First-principles data

compound  symmetry  method  result
BiTh2N2  I4/mmm, no. 139  r2SCAN  conventional cell volume 234.2 Å³; number of atoms in the cell 10
Pb2HgS2Te  Cm, no. 8  WC  conventional cell volume (Z = 2) 334.1 Å³
Ru8SiGe3  P-6m2  PBE  conventional cell volume (12 atoms) 169.0 Å³; volume per atom 14.08 Å³
BaAgCuS2  I-4m2, no. 119  r2SCAN  conventional cell volume 210.3 Å³; number of formula units Z 2
HfTiV4H8  I-4, no. 82  r2SCAN  conventional cell volume 218.0 Å³; number of formula units Z 2
Tl2RuCl2Br4  C2/m, no. 12  r2SCAN  conventional cell volume 525.1 Å³; number of atoms in the cell 18
rock-salt CsCl  Fm-3m  PET-MAD-S 1.6 (machine-learned potential)  conventional cell volume (Z = 4) 341.2 Å³; volume per atom 42.65 Å³
PdFe5Pt  Cm, no. 8  SevenNet-0 (machine-learned potential)  conventional cell volume (Z = 2) 178.8 Å³; volume per atom 12.77 Å³
CdSnZn2Te4  Aem2  PBEsol  conventional cell volume (32 atoms) 1061 Å³
Y2Zn  I4/mcm, no. 140  PBEsol  conventional cell volume 309.2 Å³; number of formula units Z 4
BiTiSbO6  P312, no. 149  r²SCAN+rVV10  conventional cell volume 116.7 Å³; number of atoms in the cell 9
rutile osmium(IV) oxide  -  PBEsol  conventional cell volume (Z = 2) 63.12 Å³; volume per atom 10.52 Å³
Ta3NbB4  Pm-3m, no. 221  MS-PBEl  conventional cell volume 96.24 Å³; number of formula units Z 1
Ti6CuTe2  P-62m, no. 189  r2SCAN  conventional cell volume (Z = 1) 158.5 Å³
GaAl3O6  Cm, no. 8  PET-MAD-S 1.6 (machine-learned potential)  conventional cell volume (20 atoms) 193.8 Å³
LuGa4AlP6  P3m1, no. 156  r²SCAN+SOC  conventional cell volume (Z = 1) 259.1 Å³